Calculated properties

r2SCAN predicts that PbBPO₅ (space group P3₂21, #154) has a cell volume (Z = 3) of 285.4 Å³ and a volume per atom of 11.89 Å³.
HSE06 predicts that Hg₃Re₂O₈S₂ (space group Cmce, #64) has a cell volume (Z = 4) of 1418 Å³ and a volume per atom of 23.64 Å³.
r2SCAN gives Mo₄TcSiB₂ (space group Fmm2, #42) a volume of the unit cell of 794.9 Å³, a number of formula units Z of 8 and a volume per atom of 12.42 Å³.
r2SCAN predicts that cubic ReO₃ has a unit cell volume (Z = 1) of 53.36 Å³ and a volume per atom of 13.34 Å³.
PET-OMAD-S (machine-learned potential) predicts that CsRbLi₂Br₄ (space group Imm2, #44) has a conventional cell volume of 508.9 Å³ and a number of formula units Z of 2.
PW91 predicts that Pb₆SSe₅ (space group C2/m, #12) has a volume of the unit cell of 719.3 Å³ and a number of atoms in the cell of 24.
PBEsol gives BeMnO2 (space group I-42d) (remark: not the ground state) a unit cell volume (16 atoms) of 152.1 Å³ and a volume per atom of 9.505 Å³.
PBE predicts that Mg₂ZnSi₃N₆ (space group P31m, #157) has a unit cell volume (12 atoms) of 131.5 Å³.
PBE+D3(BJ) predicts that Bi2Te3-type In₂Te₃ has a volume of the unit cell (hexagonal axes) of 449.7 Å³, a number of atoms in the cell of 15 and a volume per atom of 29.98 Å³.
PET-MAD-S 1.6 (machine-learned potential) gives BiSbTe4 (space group P-6m2) a volume of the unit cell (Z = 1) of 196.6 Å³.
SCAN gives TaS (space group P63/mmc) a volume of the unit cell (4 atoms) of 60.37 Å³.
r2SCAN+D4 predicts that ZnAs2 (space group P21/c) has a unit-cell volume of 550.8 Å³ and a number of formula units Z of 8.
PBEsol predicts that CsMgP (space group P4/nmm, #129) has a unit cell volume of 169.4 Å³ and a number of formula units Z of 2.
SevenNet-0 (machine-learned potential) gives Mn₂PtNi₆ (space group C2/m, #12) a cell volume V of 212.2 Å³ and a number of formula units Z of 2.
PET-OMAD-S (machine-learned potential) gives InYSc₂N₄ (space group Pmm2, #25) a cell volume V (Z = 1) of 115.3 Å³.
r2SCAN predicts that Zr₂Ni₁₂P₇ (space group P-6, #174) has a conventional cell volume of 246.8 Å³, a number of formula units Z of 1 and a volume per atom of 11.75 Å³.
PBE predicts that D019 WCo₃ has a cell volume (8 atoms) of 92.58 Å³.
PBEsol predicts that Ga₇P₃As₂Sb₂ (space group R3m, #160) has a conventional cell volume (hexagonal axes) of 971.4 Å³ and a number of atoms in the cell of 42.
r2SCAN predicts that PtAl₅ (space group Cmmm, #65) has a cell volume V of 183.1 Å³ and a number of atoms in the cell of 12.
PET-OMat-S (machine-learned potential) gives Hf₂Zr₂NbN₅ (space group Cm, #8) a volume of the conventional unit cell of 234.6 Å³, a number of formula units Z of 2 and a volume per atom of 11.73 Å³.
r2SCAN+U predicts that Rb2BaNp2O7 (space group I4/mmm) has a volume of the conventional unit cell of 433.9 Å³ and a number of formula units Z of 2.
r2SCAN predicts that NiS (space group Fm-3m, #225) has a unit cell volume of 112.3 Å³, a number of atoms in the cell of 8 and a volume per atom of 14.04 Å³.
rev-vdW-DF2 gives GaS (space group P-3c1) a unit-cell volume of 1273 Å³ and a number of atoms in the cell of 56.
r2SCAN+rVV10 predicts that CsMnPd₃As₂ (space group Pnma, #62) has a unit cell volume (28 atoms) of 603.4 Å³.